At the r2SCAN+rVV10 level, Tl₄SeClF (space group P2₁/m) shows a fluorine electric field gradient (Vzz) of -1.74 ×10²¹ V/m² and a quadrupole asymmetry parameter for fluorine of 0.38. According to DFT (r2SCAN), NaLa₂(CO₃)₃F (space group P6̄m2) has a sodium electric field gradient (Vzz) of -0.85 ×10²¹ V/m², a quadrupole asymmetry parameter for sodium of 0.00, a Na quadrupolar coupling magnitude of 2.14 MHz, a highest Na NQR frequency of 1.07 MHz, a lanthanum electric field gradient (Vzz) of -5.26 ×10²¹ V/m² and a quadrupole asymmetry parameter for lanthanum of 0.00. According to DFT (r2SCAN), Y2Sc2Si2O (space group I4/mmm) has a silicon electric field gradient (Vzz) of -0.33 ×10²¹ V/m², a quadrupole asymmetry parameter for silicon of 0.00, an oxygen electric field gradient (Vzz) of 3.09 ×10²¹ V/m², a quadrupole asymmetry parameter for oxygen of 0.00, an O quadrupolar coupling magnitude of 1.91 MHz and a highest O NQR frequency of 0.574 MHz. At the r2SCAN+U level, Mn3Cr(PO4)6 (space group R3) shows a chromium electric field gradient (Vzz) of -0.30 ×10²¹ V/m², a quadrupole asymmetry parameter for chromium of 0.00, a Cr quadrupolar coupling magnitude of 1.07 MHz and a highest Cr NQR frequency of 0.537 MHz. According to DFT (r2SCAN), Zr₅Bi (space group P6̄2m) has a bismuth electric field gradient (Vzz) of -22.3 ×10²¹ V/m², a quadrupole asymmetry parameter for bismuth of 0.00, a Bi quadrupolar coupling magnitude of 228 MHz and a highest Bi NQR frequency of 38.0 MHz. At the DFT (r2SCAN) level, LiTaO₂F₂ (space group P2₁/c) shows a lithium electric field gradient (Vzz) of 0.053 ×10²¹ V/m², a quadrupole asymmetry parameter for lithium of 0.47, a Li quadrupolar coupling magnitude of 0.051 MHz, a highest Li NQR frequency of 0.026 MHz, a tantalum electric field gradient (Vzz) of -16.8 ×10²¹ V/m² and a quadrupole asymmetry parameter for tantalum of 0.22. According to DFT (r2SCAN), Li3PtIn3O8 (space group R-3m) has a lithium electric field gradient (Vzz) of 0.104 ×10²¹ V/m², a quadrupole asymmetry parameter for lithium of 0.44, a Li quadrupolar coupling magnitude of 0.101 MHz, a highest Li NQR frequency of 0.052 MHz, an indium electric field gradient (Vzz) of 8.33 ×10²¹ V/m² and a quadrupole asymmetry parameter for indium of 0.03. At the DFT (r2SCAN) level, Ta2Co2Zn (space group P4/mbm) shows a tantalum electric field gradient (Vzz) of 22.5 ×10²¹ V/m², a quadrupole asymmetry parameter for tantalum of 0.37, a Ta quadrupolar coupling magnitude of 1721 MHz, a highest Ta NQR frequency of 364 MHz, a cobalt electric field gradient (Vzz) of 5.81 ×10²¹ V/m² and a quadrupole asymmetry parameter for cobalt of 0.21.